Simulation summary

## HfIrGa2 (Cmcm)
DFT-r2SCAN results
distance between the nearest iridium and gallium atoms: 2.52 Å
distance between the nearest hafnium and iridium atoms: 2.77 Å

## YbLiSb (Pnma), Nb at infinite dilution
DFT-r2SCAN results
remark: it replaces Yb
solution enthalpy at the solid solubility limit: 1.70 eV
misfit volume ΔV: -13.1 Å³ per solute atom
magnetic moment m of the solute: 2.1 Bohr magnetons

## Cu4ZrSnSe6 (Cm)
DFT-HSE06 results
calculated lowest direct bandgap: 0.650 eV

## Zn$_{4}$Se$_{3}$S (P$\bar{4}$3m), sulfur interstitial (S$_\text{i}$), optimal growth conditions for forming the defect
r²SCAN with HSE06 band edges results
defect formation energy of the +2 charge state for E$_{F}$ at the valence band edge: 1.92 eV
defect formation energy of the +1 charge state for E$_{F}$ at the valence band edge: 1.77 eV
defect formation energy of the 0 charge state for E$_{F}$ at the valence band edge: 2.42 eV
defect formation energy of the -2 charge state for E$_{F}$ at the valence band edge: 7.41 eV